## Al₁₂Fe₇(010) surface (space group P1̄, no. 2), terminated by Al over Fe, Al, Al and FeAl
r2SCAN meta-GGA results
work function φ: 4.38 eV

## amorphous Si51La49 oxide
r2SCAN meta-GGA results
remark: a learned potential made the glass
energy of formation: -3.355 eV atom⁻¹

## (N2H6)(H2PO4)2 (space group P21/c)
r²SCAN+rVV10 results
occupation n_2p per O atom: 5.0
band center ε_2p − E_VBM of occupied O states: -2.50 eV

## AlRh₂Mg₃Y₃ (space group P6̄2m, no. 189)
r2SCAN meta-GGA results
occupation n_4d per Y atom: 2.1
occupied Y 4d band center relative to the Fermi level: -2.03 eV
occupation n_4d per Rh atom: 8.6
occupied Rh 4d band center relative to the Fermi level: -2.23 eV
occupation n_3p per Al atom: 3.3
occupied Al 3p band center relative to the Fermi level: -2.15 eV

## MnCr2VO6 (space group P1)
r²SCAN+U shifted to the HSE06 gap results
theoretical optical absorption onset relative to Eg: 0.20 eV
direct-transition absorption onset at α = 10 × 10⁴ cm⁻¹: 2.07 eV
α_dir(589 nm): 11 per μm
ideal solar cell efficiency η (thickness L = 0.5 μm, direct absorption): 21.0 %

## RbCo2PdBr8 (space group P-1)
HSE06 hybrid DFT results
magnitude of the largest Co magnetic moment within atomic spheres: 2.56 μ_B
magnitude of the largest Pd magnetic moment within atomic spheres: 0.48 μ_B

## NbFeTe₂ (space group Pmna, no. 53)
r²SCAN+rVV10 results
theoretical band-gap energy (incl. SOC): 0.00 eV

## a-Fe₇₀B₆P₁₇C₇ (at.%)
r2SCAN meta-GGA results
remark: a learned potential made the glass; this method failed its lab check
κ_lat at T = 300 K: 0.78 W/m·K

## La4Sc (space group R-3m), at 1 GPa
DFT (PBEsol) results
mean atomic volume: 30.6 Å3/atom

## V₂LiK₃Cl₉ (space group C2/m, no. 12)
HSE06 hybrid DFT results
theoretical smallest direct band-gap energy Eg,dir: 0.53 eV

## W₈Nb (space group I4/mmm, no. 139), +3% biaxial strain in the (001) plane
r2SCAN meta-GGA results
length of lattice vector a: 9.844 Å
lattice constant c: 3.119 Å
mass density: 17.18 g/cm³
mean nearest-neighbour distance: 2.772 Å
minimum first-shell coordination distance d_min of W: 2.745 Å
maximum distance from W to its first-shell neighbors: 2.821 Å

## ZnTa₈ (space group I4/mmm, no. 139)
r2SCAN meta-GGA results
theoretical Eg: 0.00 eV